Within PET-MAD, indium nitride (Pbca, #61) (temperature: 1600) is found to have a difference between the largest and the smallest expansion along the cell's axes, from 300 K to 1600 K, in dynamics under a universal potential of 1.9 10⁻⁶/K.